| formula | space group | case | functional | remark | result |
|---|---|---|---|---|---|
| orthorhombic CdZn$_3$Se$_3$Te | Pmm2 | - | Stillinger-Weber (force field) | - | softest optical mode frequency at q = 0 (negative if unstable) 62.38 1/cm |
| face-centered cubic Pd | - | substitutional Ag dopant, 1-in-27 replacement | r2SCAN | - | density of states N(E) averaged over approximately E$_F$ ± 0.4 eV 1.679 states/eV per atom |
| Li4Ta3NbO12 | R3 | Mg on Li's site, site 3a at 0 0 0.75, in the growth that favours it most | r2SCAN with HSE06 band edges | further charges may be stable | defect formation energy E^f for a mid-gap Fermi level -1.29 eV |
| hexagonal Y3MnAlS7 | P63, #173 | point defect As_S (site 3 of 3), 1 in 14 | N12 | not the ground state; doubtful: the moment doesn't fit the electron count, so bands are partly filled on this k-mesh | calculated E$_{LUMO}$ − E$_{HOMO}$ 0.000 eV |